DFT results

Boltzmann equation in r²SCAN predicts that La2SnO5 (space group No. 62) has a mean width of the phonons, as a share of their frequency, at 300 K by the Boltzmann equation in r2SCAN of 8.35 %.
Boltzmann equation in r²SCAN+rVV10 gives Zn7CoTe8 (space group No. 216) (temperature: 300, grain: 50) a mean width of the phonons, as a share of their frequency, at 300 K by the Boltzmann equation in r2SCAN of 0.95 %.
Boltzmann equation in r²SCAN gives Ni5Al6O14 (space group P2/m) (temperature: 300) a mean width of the phonons, as a share of their frequency, at 300 K by the Boltzmann equation in r2SCAN of 1.00 % and a share of the lattice thermal conductivity that is tunnelling between modes at 300 K by the Boltzmann equation in r2SCAN of 6.63 %.
Boltzmann equation in r²SCAN gives CuV2O6 (space group No. 14) (temperature: 300) a mean width of the phonons, as a share of their frequency, at 300 K by the Boltzmann equation in r2SCAN of 2.62 % and a share of the lattice thermal conductivity that is tunnelling between modes at 300 K by the Boltzmann equation in r2SCAN of 22.28 %.